Computed values

| crystal | space group | theory | result |
|---|---|---|---|
| MgZnO2 | R-3m | CHGNet 0.3.0+D3(BJ) (machine-learned potential) | conventional cell volume (hexagonal axes) 115.3 Å³; number of formula units Z 3 |
| Co1 Mn3 Nb2 | No. 194 | r2SCAN meta-GGA | conventional cell volume 168.0 Å³; number of atoms in the cell 12 |
| Hf1 Ta1 Zn1 | No. 69 | GGA-PBEsol | conventional cell volume (Z = 8) 415.5 Å³; volume per atom 17.31 Å³ |
| Lu2H5 | R-3m | r2SCAN+rVV10 | conventional cell volume (hexagonal axes) 183.3 Å³; number of formula units Z 3; volume per atom 8.730 Å³ |
| Co1 Pt8 | No. 139 | EAM (force field) | conventional cell volume (Z = 2) 262.0 Å³; volume per atom 14.56 Å³ |
| Cr1 Cs1 Se2 | No. 160 | r2SCAN+rVV10 | conventional cell volume (hexagonal axes, Z = 3) 310.8 Å³ |
| Ga8CrV7O24 | P-3m1 | r2SCAN+U | conventional cell volume 414.0 Å³; number of formula units Z 1 |
| Pd1 Ti1 Zr1 | No. 107 | PET-OMat-S (machine-learned potential) | conventional cell volume (Z = 2) 109.2 Å³ |
| Ge1 Ni1 Pd1 Si1 | No. 25 | r2SCAN meta-GGA | conventional cell volume 54.47 Å³; number of atoms in the cell 4 |
| Ga2 O4 Se1 Ti1 | No. 57 | r2SCAN+U+rVV10 | conventional cell volume (32 atoms) 453.8 Å³ |
| ordered Al₀.₈Ga₀.₂ | No. 87 | HSE06 hybrid DFT | conventional cell volume 165.5 Å³; number of atoms in the cell 10 |
| Be1 Na1 P1 | No. 129 | PBEsol+D3(BJ) | conventional cell volume (Z = 2) 88.92 Å³ |
| Be2Ag4SiGeTe8 | Amm2 | r2SCAN meta-GGA | conventional cell volume 913.2 Å³; number of formula units Z 2 |
| ottemannite Sn₂S₃ | No. 62 | r2SCAN0 | conventional cell volume 497.6 Å³; number of atoms in the cell 20 |
| Rb3Nb2AsSe11 | Cc | r2SCAN+rVV10 | conventional cell volume (68 atoms) 1974 Å³; volume per atom 29.03 Å³ |
| B4 Nb2 V1 | No. 71 | SOGGA | conventional cell volume (Z = 2) 135.7 Å³ |
| Ag1 Ga1 Pd2 | No. 123 | r2SCAN meta-GGA | conventional cell volume (4 atoms) 60.81 Å³ |
| Ge1 Ti1 | No. 216 | CHGNet 0.3.0 (machine-learned potential) | conventional cell volume 207.6 Å³; number of atoms in the cell 8 |
| Hf1 S1 Se2 | No. 11 | r2SCAN meta-GGA | conventional cell volume 185.5 Å³; number of formula units Z 2 |
| Au4InSb3 | Cmmm | MACE-MPA-0 (machine-learned potential) | conventional cell volume (16 atoms) 382.1 Å³ |
| ordered Mg₀.₂₅Cd₀.₇₅Se | No. 156 | GGA-PBE | conventional cell volume (8 atoms) 232.8 Å³ |
| O4 Pt1 Se1 | No. 63 | CHGNet 0.3.0 (machine-learned potential) | conventional cell volume (Z = 4) 302.2 Å³ |
| Pt1 Sn1 | No. 198 | PET-OMAD-S (machine-learned potential) | conventional cell volume (8 atoms) 153.1 Å³ |
| WRu2 | I4/mmm | GGA-PBE | conventional cell volume 88.35 Å³; number of atoms in the cell 6; volume per atom 14.73 Å³ |
| HfAl5 | Cmmm | PET-OMat-S (machine-learned potential) | conventional cell volume (12 atoms) 203.8 Å³ |
| ZrTi3N4 | C2/m | GGA-PBE | conventional cell volume 164.3 Å³; number of formula units Z 2; volume per atom 10.27 Å³ |
| Ge2 Pt1 Ru3 Si2 | No. 38 | MACE-MPA-0 (machine-learned potential) | conventional cell volume 228.0 Å³; number of atoms in the cell 16 |
| Be1 S2 Zn1 | No. 156 | GGA-PBEsol | conventional cell volume 66.60 Å³; number of atoms in the cell 4; volume per atom 16.65 Å³ |
| Te1 Tl2 | No. 15 | r2SCANh | conventional cell volume (Z = 44) 4602 Å³ |
| In1 Ni4 Sc1 | No. 65 | vdW-DF3-opt1 | conventional cell volume (12 atoms) 169.3 Å³ |
| Co4PdAl5 | P4/mmm | SevenNet-l3i5 (machine-learned potential) | conventional cell volume 122.3 Å³; number of formula units Z 1 |
| I1 In1 O6 Ra1 | No. 149 | B3LYP | conventional cell volume 155.4 Å³; number of formula units Z 1 |